HSE06 predicts that orthorhombic Ti2IBrCl2 (space group Pmn21) has a theoretical least direct gap of 2.71 eV and a theoretical band gap with spin-orbit coupling of 2.57 eV.
HSE06 predicts that monoclinic CdC4O4·2H2O (space group P21/c) has a theoretical least direct gap of 4.11 eV and a theoretical band gap with spin-orbit coupling of 4.11 eV.
HSE06 predicts that monoclinic CuMnAm2O6 (space group P21/c) has a theoretical least direct gap of 0.90 eV.
HSE06 predicts that monoclinic La(SeH)2Cl (space group P21/m) has a theoretical least direct gap of 3.06 eV and a theoretical band gap with spin-orbit coupling of 3.03 eV.
HSE06 gives rhombohedral NaBiSeS (space group R3m) a theoretical least direct gap of 2.06 eV, a theoretical band gap with spin-orbit coupling of 1.26 eV and a theoretical least direct gap with spin-orbit coupling of 1.40 eV.
HSE06 predicts that AuScOSe (space group P2221) has a theoretical least direct gap of 2.21 eV, a theoretical band gap with spin-orbit coupling of 2.12 eV and a theoretical least direct gap with spin-orbit coupling of 2.14 eV.
HSE06 gives orthorhombic MgFeB14 (space group Imma) a theoretical least direct gap of 1.53 eV.
HSE06 predicts that tetragonal VBO4 (space group I41/amd) has a theoretical least direct gap of 2.43 eV.
HSE06 predicts that monoclinic NiCoCl4 (space group P2/m) has a theoretical least direct gap of 4.17 eV.
r2SCAN predicts that tetragonal Ba2CuSi2O7 (space group P-421m) has a theoretical least direct gap of 1.58 eV.
HSE06 gives trigonal Cs3KAg2H6 (space group P-3m1) a theoretical least direct gap of 3.43 eV and a theoretical band gap with spin-orbit coupling of 3.08 eV.
r²SCAN+rVV10 gives AcUZrS6 (space group P-31c) a theoretical least direct gap of 1.23 eV and a theoretical band gap with spin-orbit coupling of 1.04 eV.